DFT results

HfBaSe3 in I4/mcm, No. 140
functional: r2SCAN
cell volume V (Z = 4): 557.0 Å³

Pd3In in Pm-3m
functional: PBEsol
volume of the conventional unit cell (Z = 1): 62.57 Å³

ordered Ca2PI0.5Br0.5 in P2/m, No. 10
functional: LC-ωPBE
unit-cell volume: 227.2 Å³
number of atoms in the cell: 8
volume per atom: 28.40 Å³

Ru2Mn2Pb3O12 in P-4m2, No. 115
functional: r²SCAN+rVV10
cell volume: 225.0 Å³
number of formula units Z: 1

In12Pd8IrRhLi10 in F-43m, No. 216
functional: r²SCAN+rVV10
unit-cell volume (Z = 4): 2109 Å³

barium metatantalate in Pbam, No. 55
functional: HSE06
conventional cell volume: 249.5 Å³
number of formula units Z: 2

wurtzite lithium chloride
functional: rev-vdW-DF2
cell volume: 82.46 Å³
number of atoms in the cell: 4

Er4Ba3O9 in R3, No. 146
functional: HSE06
cell volume V (hexagonal axes): 792.0 Å³
number of atoms in the cell: 48

HfMgP2 in R-3m, No. 166
functional: PET-OMAD-S (machine-learned potential)
unit-cell volume (hexagonal axes): 219.7 Å³
number of formula units Z: 3
volume per atom: 18.31 Å³

Al2Ga2InBAs6 in Cm, No. 8
functional: r2SCAN
unit cell volume: 529.8 Å³
number of formula units Z: 2

ordered Si0.5Ge2.5N4 in Pm, No. 6
functional: PBEsol
unit cell volume: 168.7 Å³
number of atoms in the cell: 14

Bi5Co5V4 in I-4, No. 82
functional: r2SCAN
cell volume V (Z = 2): 503.5 Å³
volume per atom: 17.98 Å³

Y2S2Te in Immm, No. 71
functional: HSE06
volume of the unit cell (10 atoms): 301.8 Å³
volume per atom: 30.18 Å³

AuCs3Te in P21/m, No. 11
functional: r²SCAN+rVV10
unit cell volume: 456.5 Å³
number of formula units Z: 2

BaAgAuF12 in Pmm2
functional: r²SCAN+D3(BJ)
unit cell volume (Z = 1): 245.9 Å³

ZnCd2SeTe2 in I-4m2, No. 119
functional: LDA
volume of the conventional unit cell: 352.9 Å³
number of atoms in the cell: 12
volume per atom: 29.41 Å³

Y2ZrZn3 in C2/m
functional: r²SCAN+SOC
cell volume V (Z = 2): 252.6 Å³

NaCu2 in Fd-3m
functional: r2SCAN
unit cell volume: 364.2 Å³
number of atoms in the cell: 24
volume per atom: 15.17 Å³

Cd2Zn2SSe3 in Amm2
functional: PBEsol
cell volume: 387.9 Å³
number of formula units Z: 2

NiHoC2 in Amm2, No. 38
functional: r2SCAN
unit-cell volume: 94.88 Å³
number of formula units Z: 2
volume per atom: 11.86 Å³

CoY6I11 in P-1, No. 2
functional: r²SCAN+U+rVV10
unit-cell volume (Z = 1): 670.5 Å³

germanium(IV) sulfide in Pna21, No. 33
functional: PBEsol
unit cell volume: 277.9 Å³
number of formula units Z: 4

Pt3Rh in Pmmm, No. 47
functional: r2SCAN
unit cell volume (4 atoms): 59.62 Å³

Mg3Ir2Sc3 in P-62m, No. 189
functional: MACE-MPA-0 (machine-learned potential)
unit cell volume (8 atoms): 157.8 Å³
volume per atom: 19.72 Å³